1. LiRbTe (space group F-43m): DFT (LDA) heat of formation -0.8 eV atom⁻¹
2. scheelite-type NaIO₄: revPBE+D3 heat of formation -0.6 eV atom⁻¹; vs observed: formation enthalpy = -429.3 kJ/mol, or -0.7416 eV/atom (298.15 K)
3. C15b Laves phase SnCu₄Mg, hole carriers: r2SCAN with spin–orbit coupling (remark: The undoped crystal's own electrons and holes change the coefficient by 10 μV/K or more up to 10²¹ per cm³ at 300 K, up to 10²¹ at 600 K and up to 10²¹ at 900 K, and the second set's often at heavier doping and lower temperature too. Those values hang on the overlap, and on giving electrons and holes the same relaxation time. r2SCAN can close a real gap. HSE06 gives these bands no gap) Seebeck coefficient (1e+18 cm⁻³ doping, 600 K) 11 uV/K, Seebeck coefficient (1e+19 cm⁻³ doping, 600 K) 11 uV/K, Seebeck coefficient (1e+20 cm⁻³ doping, 600 K) 12 uV/K, Seebeck coefficient (1e+21 cm⁻³ doping, 600 K) 16 uV/K
4. HfY₂As₃ (space group #139): DFT (r2SCAN) real part of the dielectric function at 633 nm 7.4, optical dielectric constant (imaginary part, 633 nm) 8.1
5. Cu2HgSiTe2Se2 (space group C2): r2SCAN+rVV10 E_above_hull 31 meV atom⁻¹, cohesion energy 3.25 eV atom⁻¹, density 6.44 g/cm^3, formation energy with SOC -0.223 eV atom⁻¹
6. Cd₄HgO₅ (space group #12): DFT (r2SCAN) (remark: without LO-TO splitting) highest phonon wavenumber at q = 0 (without LO–TO splitting) 420 cm⁻¹
7. Sr2AsCl (space group R-3m), +2% biaxial strain in the (0001) plane: DFT (LDA) strain energy per atom 4.557 meV atom⁻¹, direction-averaged in-plane stress σ_ip (positive for tension) 1.282 GPa
8. DyH₂ (space group #225): DFT (r2SCAN) modulus of elasticity in shear 59.0 GPa, E-modulus 145 GPa, Poisson ratio 0.23, density 7.86 g/cm^3, bulk modulus (K) 89.0 GPa, universal elastic anisotropy (A_U) 0.55; vs observed: density = 7.76 g/cm³ (fluorite)